{"compound": "beta-AgO3V", "space_group": "Cm, monoclinic", "method": "DFT-r2SCAN", "bulk over shear modulus": 4.98, "longitudinal sound speed [km/s]": 4.53, "transverse sound speed [km/s]": 1.80, "mean sound speed [km/s]": 2.04, "Debye temperature [K]": 263, "minimum lattice thermal conductivity [W/(m K)]": 0.84}
{"compound": "Ba2GdO6Ta", "space_group": "C2/m, monoclinic", "method": "DFT-r2SCAN", "mean Bader basin volume (Ba) [Å³]": 23.1, "mean Bader basin volume (Gd) [Å³]": 13.9, "mean Bader basin volume (Ta) [Å³]": 8.9, "mean Bader basin volume (O) [Å³]": 14.1}
{"compound": "WAl4", "space_group": "Cm", "method": "DFT-PBEsol", "net magnetic moment [μB/atom]": 0.00}
{"compound": "CrN6Ti5", "space_group": "C2/m, monoclinic", "method": "DFT-PBEsol", "remark": "not the ground state", "lattice constant a [Å]": 5.127, "lattice constant b [Å]": 8.879, "lattice constant c [Å]": 5.118, "density [g/cm³]": 5.682, "mean distance to the nearest neighbour [Å]": 2.074, "β of the conventional cell [°]": 109.6}
{"compound": "NiS(02-21) (R3m)/LaBr3(11-20) (P63/m) junction", "method": "r2SCAN+rVV10", "remark": "this method failed a lab check: work of separation", "work of separation [J/m²]": 0.22}
{"compound": "orthorhombic O3SrZr", "space_group": "Pnma, orthorhombic", "system": "Hf on the Sr site (Hf_Sr), 1 in 8", "method": "DFT-HSE06", "remark": "doubtful: it includes the strain energy of another functional's geometry", "substitution energy [eV]": 4.67}
{"compound": "beta-InSe", "system": "F on the Se site (F_Se)", "method": "r2SCAN+rVV10 with HSE06 band edges", "remark": "further charges may be stable", "transition level above valence band (+1/-1) [eV]": 0.84, "transition level below conduction band (+1/-1) [eV]": 0.36}
{"compound": "GaN4Sc2Y", "space_group": "P1, triclinic", "system": "P1 order with 54% unlike pairs", "method": "TM", "remark": "doubtful: it includes the strain energy of another functional's geometry", "energy relative to the Cm order with 54% unlike pairs [meV/atom]": 14.50}